According to DFT (LDA), beryllium aluminum oxide (space group P2₁/m) has a unit cell volume of 139.6 Å³ and a number of formula units Z of 2.
At the DFT (r2SCAN) level, Ba₆RhAg (space group R3̄) shows a unit cell volume (hexagonal axes, 24 atoms) of 1246 Å³.
According to DFT (r2SCAN), lutetium oxyfluoride (space group Pca2₁) has a unit cell volume of 155.4 Å³ and a number of atoms in the cell of 12.
At the DFT-PBEsol level, Li₅AuO₂Te (space group P4/mmm) shows a unit cell volume of 134.7 Å³ and a number of formula units Z of 1.
According to HSEsol, Ga₅In₃N₆As₂ (space group P3m1) has a unit cell volume of 240.8 Å³ and a number of formula units Z of 1.
According to GAM, BeCuS₂ (space group P4̄m2) has a volume of the conventional unit cell (Z = 1) of 66.58 Å³.
At the r2SCAN+rVV10 level, SnGeTe₃ (space group P3̄1m) shows a cell volume V of 319.5 Å³ and a number of atoms in the cell of 10.
At the PET-OMat-S (machine-learned potential) level, TaMo₄ (space group R3̄m) shows a volume of the unit cell (hexagonal axes) of 243.1 Å³ and a number of atoms in the cell of 15.
At the optPBE-vdW level, ScGe₂BiTe₅ (space group R3m) shows a cell volume (hexagonal axes, Z = 3) of 864.8 Å³.
According to DFT (r2SCAN), VWO5 (space group I4mm) has a volume of the unit cell of 231.7 Å³ and a number of atoms in the cell of 14.
At the DFT (r2SCAN) level, TiNbWRu3 (space group P4mm) shows a unit cell volume (6 atoms) of 90.41 Å³.
At the DFT-PBE level, Sc3In2N5 (space group C2/m) shows a unit cell volume of 244.9 Å³ and a number of atoms in the cell of 20.